{"compound": "spinel LiCrGeO4", "space_group": "Imma, orthorhombic", "system": "temperature: 300, mass of: Li, mass: 65.0", "method": "Boltzmann equation in r²SCAN, with Li's mass set to 65", "mean relative phonon linewidth at 300 K (BTE, r2SCAN, one element's mass changed) [%]": 0.90, "relative coherence contribution to the lattice thermal conductivity at 300 K (BTE, r2SCAN, one element's mass changed) [%]": 2.00, "r2SCAN BTE 4ph share of heat-carrying phonon scattering at T = 300 K with mass substitution on one element [%]": 5.0, "κ-weighted median phonon MFP at 300 K with mass substitution on one element (Boltzmann transport, r2SCAN meta-GGA) [nm]": 93.0}
{"compound": "Y2SiTe", "space_group": "R-3m, rhombohedral", "system": "temperature: 300, mass of: Si, mass: 73.0", "method": "Boltzmann equation in r²SCAN, with Si's mass set to 73", "mean relative phonon linewidth at 300 K (BTE, r2SCAN, one element's mass changed) [%]": 0.47, "relative coherence contribution to the lattice thermal conductivity at 300 K (BTE, r2SCAN, one element's mass changed) [%]": 0.60, "r2SCAN BTE 4ph share of heat-carrying phonon scattering at T = 300 K with mass substitution on one element [%]": 12.2, "κ-weighted median phonon MFP at 300 K with mass substitution on one element (Boltzmann transport, r2SCAN meta-GGA) [nm]": 34.0}
{"compound": "Rb2Zn3Sn2Sb6", "space_group": "I-43m, cubic", "system": "temperature: 300, mass of: Rb, mass: 39.1", "method": "Boltzmann equation in r²SCAN, with Rb's mass set to 39.1", "mean relative phonon linewidth at 300 K (BTE, r2SCAN, one element's mass changed) [%]": 1.87}